Q: What does BEEF-vdW give for VTe2 (space group P-3m1) (remark: doubtful: it relaxed to a cell whose proportions differ from the given one's by over 8%)?
A: The net spin moment is 0.40 μB/atom.

Q: What does r²SCAN give for rhombohedral BiZnO$_{3}$ (space group R3)?
A: The largest longitudinal piezoelectric stress constant is 1.22 C/m², the maximum longitudinal piezoelectric strain coefficient is 18.1 pC/N, the largest shear component of the piezoelectric strain tensor is 33.5 pC/N, the absolute value of the hydrostatic piezoelectric modulus d$_{h}$ is 8.8 pC/N, the effective g$_{33}$ along the optimum direction is 67.5 mV m/N and the highest thickness coupling coefficient k_t² is 3.8 %.

Task: estimate the r²SCAN result for Ba2CuN2 (space group I4/mmm).
Answer: ε″ (interband, 0.5 eV) 7.2, ε″ (interband, 0.75 eV) 1.2, ε″ (interband, 1 eV) 1.0, ε″ (interband, 1.25 eV) 10, ε″ (interband, 1.5 eV) 6.6 and ε″ (interband, 2 eV) 1.9

Experiment gives Al2O3 (sapphire, R-3c) a defect level above the valence band of 0.7 eV (single crystal, for Mg, 220 to 300 K, acceptor, thermal energy to free trapped hole, compensated crystals after UV excitation, thermal recombination kinetics).
Task: estimate the DD-RSH-CAM result for $\mathrm{Mg_{Al}}$ in orthorhombic Al$_{2}$O$_{3}$ (aluminum(III) oxide) (space group Pbcn) (remark: further charges may be stable).
Answer: (+/0) donor level above the valence band 1.79 eV, (+/0) donor level below the conduction band 7.54 eV, (0/-) acceptor level above the valence band 2.24 eV and (0/-) acceptor level below the conduction band 7.09 eV

Task: estimate the r²SCAN result for hexagonal YIr$_{2}$Zn$_{3}$ (space group P6/mmm) (remark: metallic, and in good metals electrons carry most of the heat).
Answer: bulk/shear modulus ratio 3.11, longitudinal sound velocity 4.40 km s⁻¹, transverse elastic wave velocity v$_{t}$ 2.09 km s⁻¹, v$_{m}$ 2.35 km s⁻¹, Debye temperature 272 K and κ$_{min}$ 0.72 W/m-K

Q: What does r²SCAN give for rhombohedral Li$_{5}$CuF$_{8}$ (space group R$\bar{3}$m)?
A: The energy above the convex hull is 9 meV atom⁻¹, the cohesive energy per atom is 4.10 eV atom⁻¹ and the density is 3.06 g/cm3.

Task: estimate the r²SCAN result for Y2Rh5SnSi2 (space group P4/mbm).
Answer: Y 4d electron count per atom (filled states) 2.0, E$_{F}$-referenced center of mass of the occupied Y 4d partial DOS -3.37 eV, Rh 4d electron count per atom (filled states) 8.4, E$_{F}$-referenced center of mass of the occupied Rh 4d partial DOS -3.19 eV, Sn 5s electron count per atom (filled states) 1.3 and E$_{F}$-referenced center of mass of the occupied Sn 5s partial DOS -8.32 eV

Task: estimate the r²SCAN result for orthorhombic ZrCuZnSn (space group Pmmm).
Answer: N(E$_{F}$) including spin-orbit coupling 0.33 per eV per atom